First-principles data

Compound & Symmetry & Method & Result \\
\hline
magnesium zirconium platinum antimonide (MgZrPt2Sb2) & I-42d & DFT-r2SCAN & nearest neighbours (Zr–Pt) 2.71 Å; nearest neighbours (Pt–Sb) 2.75 Å; nearest neighbours (Mg–Pt) 2.79 Å \\
copper zinc indium sulfide (CuZn3InS5) & P1 & DFT-r2SCAN & strongest Raman line 282 cm-1; strongest Raman line percent of area 14; strongest Raman line efficiency 600 ×10⁻⁹ per cm per sr; total Raman efficiency 4200 ×10⁻⁹ per cm per sr; mean electronic permittivity 6.23 \\